Simulation summary

Within PBEsol, CsHSe in P21/m is found to have a unit cell volume (Z = 2) of 194.5 Å³ and a volume per atom of 32.41 Å³. SiO<sub>2</sub> (silicon dioxide) in Imma was studied in PBEsol, where its unit cell volume (Z = 8) equals 450.5 Å³ and its volume per atom equals 18.77 Å³. Within PBEsol, ordered W<sub>0.5</sub>Mo<sub>0.5</sub>B in I-4m2 is found to have a unit cell volume of 163.7 Å³ and a number of atoms in the cell of 16. Within r2SCAN+rVV10, SbPO<sub>2</sub>F<sub>6</sub> in P-1 is found to have a unit cell volume of 271.4 Å³ and a number of atoms in the cell of 20.